Calculated properties

crystal & space group & case & method & remark & result \\
\hline
ordered Hf$_{1.5}$Ti$_{0.5}$Rh & P4mm & - & r²SCAN & - & mean Bader charge (Hf) 0.83 e; mean Bader charge (Ti) 0.99 e; mean Bader charge (Rh) -1.61 e \\
olivine cadmium orthogermanate & - & - & r²SCAN & - & mean Bader charge (Cd) 1.35 e; mean Bader charge (Ge) 2.39 e; mean Bader charge (O) -1.27 e \\
Mg$_2$RhIr & Fm-3m & - & r²SCAN & - & bulk modulus 143 GPa \\
ordered CaSe$_{0.8}$Te$_{0.2}$ & I4/m & -3% (001) biaxial strain & r²SCAN & - & energy relative to the unstrained cell 21.15 meV/atom; mean in-plane stress, positive in tension -4.454 GPa \\
Pb2NiPaS5 & Cmc21 & - & r²SCAN & - & energy above hull 20 meV/atom; cohesive energy 4.53 eV/atom; density 6.72 g/cm³; formation energy with spin-orbit coupling -0.988 eV/atom \\
BeZnGe$_2$As$_4$ & I-4 & (001) surface plane, terminated by half a layer of As, with ZnGe beneath and, on the other side, terminated by half a layer of As, with BeGe beneath & r²SCAN & - & mean surface energy 0.92 J/m²; empty surface states below conduction bottom 0.42 eV; mean tensile surface stress averaged over directions 0.9 N/m \\
ordered Ta$_{0.5}$Nb$_{0.5}$O$_2$ & C2/m & - & HSEsol & - & net moment 0.00 μB per atom \\
Bi2(SeO3)2(SeO4) & C2/c & - & r²SCAN & - & mean electron mass 1.30 electron masses \\
CaRhGa$_2$ & Cmcm & - & r²SCAN & - & states at the Fermi level 0.48 per eV per atom \\
Mg(AsF$_6$)$_2$ (magnesium hexafluoroarsenate) & P-1 & hole transport & HSE06+SOC & The holes are so heavy that they may hop rather than move in bands, which the calculation assumes & Seebeck coefficient at 300 K (doping 1e+18 per cm³) 849 μV/K; Seebeck coefficient at 300 K (doping 1e+19 per cm³) 651 μV/K; Seebeck coefficient at 300 K (doping 1e+20 per cm³) 453 μV/K; Seebeck coefficient at 300 K (doping 1e+21 per cm³) 259 μV/K \\
Co2Ni3Pt4 & C2/m & - & r2SCAN+SOC & - & spin magnetisation 0.80 T \\
1T-tantalum carbosulfide & - & - & r2SCAN+rVV10 & - & nearest neighbours (Ta–C) 2.23 Å; nearest neighbours (Ta–S) 2.48 Å \\